GaAl3N4 in P-43m (+0.75% biaxial strain parallel to (111)) was studied in PBEsol, where its strain-induced change in total energy equals 1.607 meV atom⁻¹ and its ⟨σ_∥⟩ (tension positive) equals 3.480 GPa.